MnSiN2 (space group Pna21) was studied in r2SCAN meta-GGA, where its K/G equals 1.99, its compressional wave velocity equals 8.65 km/s, its transverse sound velocity equals 4.74 km/s, its v_m equals 5.29 km/s, its Debye temperature (Θ_D) equals 715 K and its minimum lattice thermal conductivity κ_min equals 2.1 W/m-K.

tetragonal FePt₈ (space group I4/mmm) was studied in r2SCAN meta-GGA (remark: metallic, and in good metals electrons carry most of the heat), where its K/G equals 3.01, its compressional wave velocity equals 4.36 km/s, its transverse sound velocity equals 2.09 km/s, its v_m equals 2.35 km/s, its Debye temperature (Θ_D) equals 284 K and its minimum lattice thermal conductivity κ_min equals 0.78 W/m-K.

InZr4Se8 (space group R-3m) was studied in r²SCAN+rVV10 (remark: metallic, and in good metals electrons carry most of the heat), where its K/G equals 0.98, its compressional wave velocity equals 3.22 km/s, its transverse sound velocity equals 2.12 km/s, its v_m equals 2.32 km/s, its Debye temperature (Θ_D) equals 228 K and its minimum lattice thermal conductivity κ_min equals 0.45 W/m-K.

Within r2SCAN meta-GGA, monoclinic LaN₃TaZr (space group P2₁/m) (remark: metallic, and in good metals electrons carry most of the heat) is found to have a K/G of 1.77, a compressional wave velocity of 6.46 km/s, a transverse sound velocity of 3.67 km/s, a v_m of 4.08 km/s, a Debye temperature (Θ_D) of 512 K and a minimum lattice thermal conductivity κ_min of 1.4 W/m-K.

La3Ag2In (space group P-3m1) was studied in r2SCAN meta-GGA (remark: metallic, and in good metals electrons carry most of the heat), where its K/G equals 3.43, its compressional wave velocity equals 3.16 km/s, its transverse sound velocity equals 1.45 km/s, its v_m equals 1.63 km/s, its Debye temperature (Θ_D) equals 158 K and its minimum lattice thermal conductivity κ_min equals 0.36 W/m-K.

Within r2SCAN meta-GGA, leonardsenite (MgAlF₅·2H₂O) is found to have a K/G of 1.63, a compressional wave velocity of 7.15 km/s, a transverse sound velocity of 4.15 km/s, a v_m of 4.61 km/s, a Debye temperature (Θ_D) of 655 K and a minimum lattice thermal conductivity κ_min of 2.0 W/m-K.

VFeGaC (space group P-3m1) was studied in r2SCAN meta-GGA (remark: metallic, and in good metals electrons carry most of the heat), where its K/G equals 1.59, its compressional wave velocity equals 6.95 km/s, its transverse sound velocity equals 4.07 km/s, its v_m equals 4.51 km/s, its Debye temperature (Θ_D) equals 599 K and its minimum lattice thermal conductivity κ_min equals 1.7 W/m-K.

Sc12MgAl3 (space group P4/mmm) was studied in r2SCAN meta-GGA (remark: metallic, and in good metals electrons carry most of the heat), where its K/G equals 1.50, its compressional wave velocity equals 6.26 km/s, its transverse sound velocity equals 3.72 km/s, its v_m equals 4.12 km/s, its Debye temperature (Θ_D) equals 434 K and its minimum lattice thermal conductivity κ_min equals 0.96 W/m-K.